Simulation summary

Formula & Space group & System & Theory & Remark & out-of-plane strain normal to (110) [%] \\
\hline
C2 Si1 Ti1 & P$\bar{4}$m2, No. 115 & -0.8% biaxial strain parallel to (110) & DFT-PBEsol & - & 1.103 \\
beta-cristobalite SiO2 & I-42d & -4.5% biaxial strain in the (110) plane & DFT (r2SCAN) & doubtful & 0.672 \\
Al1 B1 N2 & P$\bar{4}$m2, No. 115 & +1% biaxial strain parallel to (110) & DFT-PBEsol & - & -0.949 \\
GeSi3 & P-4m2 & +3.6% biaxial strain in the (110) plane & DFT (r2SCAN) & - & -2.622 \\
Na2Ti2Sb2O & I4/mmm & +2.4% biaxial strain in the (110) plane & DFT-PBE & - & -1.695 \\
Cd2 S1 Te1 & P$\bar{4}$m2, No. 115 & +1.5% biaxial strain parallel to (110) & DFT-PBE & - & -2.022 \\